formula & symmetry & functional & remark & result \\
\hline
monoclinic BaAlBO4 & No. 8 & r2SCAN & without LO-TO splitting & top zone-centre optical mode 993 1/cm \\
tetragonal SrLaGe4 & No. 119 & PBEsol & - & E_f -0.62 eV atom⁻¹ \\